DFT results

Formula  Symmetry  Functional  Result
CdZnSi₂P₄  No. 82  LDA  unit-cell volume 314.5 Å³; number of atoms in the cell 16
Mg6ZnVO8  P4/mmm  r2SCAN+U  unit cell volume (Z = 1) 151.8 Å³
Hf₄C₃N  No. 166  MACE-MPA-0 (machine-learned potential)  cell volume V (hexagonal axes, Z = 3) 295.5 Å³; volume per atom 12.31 Å³
Ba₂PtCu  No. 11  PBEsol  unit cell volume 233.1 Å³; number of formula units Z 2
CoFe₃N₄  No. 25  MACE-MPA-0 (machine-learned potential)  volume of the conventional unit cell 75.26 Å³; number of atoms in the cell 8; volume per atom 9.408 Å³
Mn₄Ir₇Ge₆  No. 229  r2SCAN  unit cell volume 519.9 Å³; number of atoms in the cell 34
Pd₈As₂Se  No. 12  r2SCAN  unit-cell volume 345.2 Å³; number of formula units Z 2; volume per atom 15.69 Å³
CuAu-ordered Ga₂PAs  No. 115  PET-OMat-S (machine-learned potential)  conventional cell volume 89.15 Å³; number of atoms in the cell 4